Within r2SCAN+U, La3CoO6 in Cmc21 is found to have a ΔHf of -3.15 eV atom⁻¹.